DFT results

potassium hexahydroxyplumbate (R-3) was studied in r2SCAN, where its nearest neighbours (O–H) equals 0.98 Å, its nearest neighbours (Pb–O) equals 2.18 Å and its nearest neighbours (K–O) equals 2.80 Å. K2Mo3As3 (P-6m2) was studied in r2SCAN+rVV10, where its shear modulus equals 26.7 GPa, its Young's modulus equals 66.5 GPa, its Poisson ratio equals 0.25, its density equals 5.04 g/cm³, its hydrostatic bulk modulus equals 37.0 GPa and its universal anisotropy index equals 2.4. Within r2SCAN+rVV10, the (100) face of beta-mercury(II) sulfide (F-43m) is found to have a surface energy of 0.3 J/m². C10H13ClO2 (P2_1) was studied in r2SCAN+rVV10 shifted to the HSE06 gap, where its onset of direct absorption at 1 per μm equals 4.70 eV, its theoretical onset above band gap equals 0.01 eV, its onset of direct absorption at 10 per μm equals 4.72 eV, its direct absorption at 589 nm equals 0.00 per μm and its efficiency of an ideal solar cell 0.5 μm thick by direct absorption equals 0.0 %. Within HSE06, K3Ca2WO6 (C2/m) is found to have a sizes of the largest moments within atomic spheres (W) of 0.43 μB. Within HSE06+SOC, holes in LuRh3C (Pm-3m) is found to have a Seebeck coefficient at 900 K (doping 1e+18 per cm³) of 8 μV/K, a Seebeck coefficient at 900 K (doping 1e+19 per cm³) of 9 μV/K, a Seebeck coefficient at 900 K (doping 1e+20 per cm³) of 18 μV/K and a Seebeck coefficient at 900 K (doping 1e+21 per cm³) of 79 μV/K. Cl(O) in BaZn(BO3)F (P-6) was studied in r2SCAN with HSE06 band edges, where its zero phonon line (hole capture at charge 0) equals 4.62 eV, its relaxation energy (hole capture at charge 0) equals 2.45 eV, its mean phonon energy (hole capture at charge 0) equals 77 meV, its lower bound on the Huang Rhys factor (hole capture at charge 0) equals 32.0, its classical barrier to nonradiative capture (hole capture at charge 0) equals 0.48 eV and its emission peak if radiative (hole capture at charge 0) equals 2.17 eV. Within r2SCAN, ordered RuSe0.5S1.5 (P2_1) (remark: signs depend on the cell's orientation) is found to have a Pockels coefficient (r63) of 0.08 pm/V and a Pockels coefficient (r22) of -0.07 pm/V. Within HSE06+SOC, n-type carriers in C4H10CuIN2 (C2/m) is found to have a Seebeck coefficient at 300 K (doping 1e+18 per cm³) of -449 μV/K, a Seebeck coefficient at 300 K (doping 1e+19 per cm³) of -255 μV/K, a Seebeck coefficient at 300 K (doping 1e+20 per cm³) of -94 μV/K and a Seebeck coefficient at 300 K (doping 1e+21 per cm³) of -28 μV/K. MgZrRhZn (F-43m) was studied in r2SCAN, where its plasma frequency equals 4.63 eV, its rms Fermi velocity equals 4.71 ×10⁵ m/s and its resistivity times mean free path equals 11.0 ×10⁻¹⁶ Ω m². Sc4RhAl (F-43m) was studied in r2SCAN, where its absorption of a small sphere in water (400 to 700 nm) equals 18 μm²/μm³ and its absorption of a small sphere in water (700 to 1350 nm) equals 5.2 μm²/μm³. ordered Hg0.5Cd0.5Te (P-4m2) was studied in r2SCAN+rVV10, where its rms displacement along one axis at 0 K (Hg) equals 0.049 Å, its rms displacement along one axis at 0 K (Cd) equals 0.050 Å and its rms displacement along one axis at 0 K (Te) equals 0.043 Å. Ba4InTe5 (I4) was studied in r2SCAN+rVV10, where its electrons per atom (filled shells, Ba 5p) equals 6.0, its band centre from the valence band top (filled shells, Ba 5p) equals -13.24 eV, its electrons per atom (filled shells, In 5s) equals 1.5, its band centre from the valence band top (filled shells, In 5s) equals -4.09 eV, its electrons per atom (filled shells, In 5p) equals 1.5 and its electrons per atom (filled shells, Te 5s) equals 1.8. Within r2SCAN, NiRh3 (Pmmm) is found to have an absorption of a small sphere in water (400 to 700 nm) of 7.2 μm²/μm³ and an absorption of a small sphere in water (700 to 1350 nm) of 1.6 μm²/μm³. Within r2SCAN, Y4Rh2Pt (R-3m) is found to have a mean Bader charge (Y) of 1.57 e, a mean Bader charge (Rh) of -2.17 e and a mean Bader charge (Pt) of -1.93 e. Within r2SCAN, BaMg2NiGa (P4/mmm) is found to have a site moments (Ba) of 0.16 μB and a site moments (Ni) of 0.22 μB. Within r2SCAN+rVV10, Fm-3m Na2Te(110) on R-3c Al2O3(01-12) is found to have a work of separation of 0.561 J/m², a shortest distance across of 2.34 Å and an interface dipole of -0.129 eV. Fr4CdNi3F12 (R-3m) was studied in r2SCAN+U, where its electron density of states mass equals 0.79 m_e, its effective density of conduction states at 300 K equals 1.8e+19 per cm³, its distance to the next conduction band of its spin equals 0.15 eV, its hole mass equals 47 m_e, its hole density of states mass equals 16 m_e and its effective density of valence states at 300 K equals 1.5e+21 per cm³. Ru3Co2 (I4/mmm) (ε_[001] = +1.2%, uniaxial) was studied in PBEsol, where its volume equals 12 Å³ per atom. Tl2UO4 (I4/mmm) was studied in r2SCAN, where its formation energy equals -2.3 eV per atom. V vacancy in TaVO5 (P21/c) (site 4e at 0.15 0.74 0.56) was studied in HSE06, where its transition level above valence band (+3/+2) equals 0.17 eV, its transition level below conduction band (+3/+2) equals 3.43 eV, its transition level above valence band (0/-1) equals 2.21 eV, its transition level below conduction band (0/-1) equals 1.39 eV, its transition level above valence band (-1/-5) equals 2.72 eV and its transition level below conduction band (-1/-5) equals 0.88 eV. Sn on Ga's site in FeGa3 (P42/mnm) (site 8j at 0.34 0.34 0.26) was studied in r2SCAN with HSE06 band edges, where its unpaired electrons (charge +1) equals 0.00 and its unpaired electrons (charge 0) equals 1. Pb in place of Ge at the interface of GaAs on Ge(001) (1.55×10¹⁴ per cm²) was studied in r2SCAN, where its segregation energy (from the interior of Ge) equals -0.24 eV and its shift of the band offsets (GaAs less Ge) equals 0.06 eV. Within r2SCAN, La2Mg3In4 (Cmce) is found to have a permittivity at 633 nm (ε1) of -8.5 and a permittivity at 633 nm (ε2) of 22.